DFT results

With r²SCAN, we obtain for Ni3MnO4 in #10 a magnetic moment of 0.00 μB/formula unit. Calculations on V2GdK2RbO8 in #164 with r²SCAN (remark: the magnetic order is undecided) yield a total magnetic moment of 7.0 μB per formula unit. Calculations on double perovskite IrPr2LiO6 with PBE (remark: 4f moments left out) yield a net moment m per formula unit of 2.0 Bohr magnetons. With LDA, we obtain for MnFe2Al in F-43m (remark: not the ground state; doubtful: the run may have ended in a false, metastable or unconverged electronic or spin state) a magnetic moment per formula unit of 2.18 μB. Calculations on SnGdO in #129 with r²SCAN (remark: other calculations of this phase find no net moment) yield a magnetic moment of 7.00 μB/formula unit. Calculations on Ni9Mn2Nb in #123 with r²SCAN (remark: the magnetic order is undecided) yield a total spin moment of 11.3 μB per formula unit. Calculations on ZnPdLu in #189 with r²SCAN yield a total spin moment of 0.00 μB per formula unit. Calculations on SrInGa2Pb in I-4m2 with r²SCAN yield a magnetic moment of 0.00 μB/formula unit. With r2SCAN+U, we obtain for CuV6O15 in P1 (remark: the magnetic order is undecided) a net magnetic moment of 1.00 μB per formula unit. Calculations on BiPtBa in #187 with r²SCAN yield a net moment per formula unit of 0.00 μB. Calculations on Bi3EuO4Cl3 in #107 with r2SCAN+rVV10 yield a magnetic moment per formula unit of 6.67 μB. With r2SCAN+U, we obtain for LiFe(AsO4)(OH) in P-1 a total spin moment per formula unit of 0.00 μB. Calculations on FeMn3P2 in #26 with r²SCAN yield a total spin moment of 0.00 μB/formula unit. Calculations on NiCuGe3O8 in #8 with r²SCAN (remark: another spin order may be lower) yield a net moment m per formula unit of 3.00 Bohr magnetons. Calculations on Na3BF6 in #11 with r2SCAN+rVV10 yield a net moment of 0.00 μB/formula unit. With PBEsol, we obtain for Nb2SrBaO6 in #225 a total magnetic moment per formula unit of 0.00 μB. Calculations on B2SbAs in #122 with HSE06+D3 yield a net moment m per formula unit of 0.00 Bohr magnetons. Calculations on UIr2 in Fd-3m with r²SCAN yield a magnetic moment of 2.08 μB per formula unit. Calculations on ZrNbGe in Pnma with r²SCAN yield a net moment m per formula unit of 0.00 Bohr magnetons. With r²SCAN, we obtain for TiMnO4 in #18 a net moment per formula unit of 0.00 μB. With r²SCAN, we obtain for BeWSiC2 in #156 a magnetic moment of 0.00 μB/formula unit. Calculations on Zn4Sb2Te3 in #18 with r2SCAN+rVV10 yield a magnetic moment of 0.00 μB/formula unit. With PBEsol, we obtain for Ni2AlCo in #160 (remark: another spin order may be lower) a total magnetic moment per formula unit of 2.00 μB. Calculations on MnCaAsBr in #25 with HSE06 (remark: not the ground state) yield a net magnetic moment of 5.01 μB per formula unit. With r²SCAN, we obtain for WMnMg2O6 in #146 a total spin moment of 0.00 μB per formula unit. With r²SCAN, we obtain for Y3Zn2Al2Ge4As in R3m a magnetic moment of 0.00 μB per formula unit. Calculations on Ni8CuF24 in #1 with r²SCAN (remark: the magnetic order is undecided) yield a total spin moment of 5.00 μB/formula unit. With r²SCAN, we obtain for TiHf3Li8N8 in #2 a magnetic moment of 0.00 μB per formula unit. With PBEsol, we obtain for Zr2CrIr2CuGa2 in P-4m2 (remark: another spin order may be lower) a M_tot of 1.81 μB per formula unit. Calculations on BiCoZr4 in #11 with r²SCAN yield a magnetic moment of 0.00 μB/formula unit. Calculations on BaVAs2O8 in C2/m with PBEsol (remark: other calculations of this phase find no net moment) yield a total magnetic moment of 1.00 μB per formula unit. Calculations on MgAg3F6 in #14 with r²SCAN (remark: the magnetic order is undecided) yield a total magnetic moment per formula unit of 1.0 μB.